First-principles data

With r²SCAN, we obtain for manganese iron tin carbide (MnFe2SnC) in C2/m, no. 12 a density of electronic states at εF of 0.29 per eV per atom.
With r²SCAN, we obtain for the Ba-Cu compound Ba3Cu11 in Immm, no. 71 a maximum ρλ over the transport axes of 35.6 ×10⁻¹⁶ Ω m².
Calculations on the Ca-Y-Cu compound Ca2YCu9 in R-3m, no. 166 with r²SCAN yield a reflectivity (450 nm) of 53 %, a reflectivity (550 nm) of 62 %, a reflectivity (633 nm) of 65 % and a reflectivity (650 nm) of 67 %.
Calculations on C2H9N4O4Sb in Cc, no. 9 with HSE06+BSE yield a binding energy E_bind of the lowest momentum-direct exciton of 1.626 eV, a lowest bright exciton energy of 3.587 eV and a refractive index at 589 nm including excitonic effects of 1.858.
Calculations on TiMoSe2Te2 in P-6m2, no. 187 with rev-vdW-DF2 yield a lowest optical phonon frequency at Γ (imaginary shown as negative) of 18.75 1/cm.
Calculations on H incorporated on the O sublattice (site 2 of 4) in barium scandium oxide (Ba2Sc2O5) in C2/c, no. 15 (site fraction 1/20) with r²SCAN yield a maximum spin magnetic moment on a single atom of 0.035 Bohr magnetons.
Calculations on the Y-Sc-Pt compound Y2ScPt2 in P4/mbm, no. 127 with r²SCAN yield a mean Bader charge on yttrium atoms of 1.67 e, a mean Bader charge on scandium atoms of 1.08 e and a mean Bader charge on platinum atoms of -2.21 e.
Calculations on the Ba-Bi compound BaBi5 in Immm, no. 71 with r2SCAN+rVV10 yield a density of electronic states at εF of 0.55 per eV per atom.
Calculations on a (20-21)-oriented hexagonal mercuric oxide surface (O termination above half a plane of Hg and Hg, from the bulk band edges) with HSE06 yield a CBM depth below vacuum of 4.55 eV.
Calculations on Ra2NpO2(PO4)2 in C2/m, no. 12 with r2SCAN+U yield a convex hull distance ΔE_hull of 0.0 meV atom⁻¹ and a crystallographic density Dx of 6.11 g/cm3.
Calculations on MoCo5Pt6 in Immm with EAM (force field) yield a bulk modulus K of 235 GPa.
Calculations on the Sr-Ca-Zn compound SrCa2Zn4 in Immm, no. 71 with r²SCAN yield a nearest-neighbour Zn–Zn distance of 2.59 Å, a shortest Ca–Zn bond length of 3.11 Å and a shortest Sr–Zn bond length of 3.34 Å.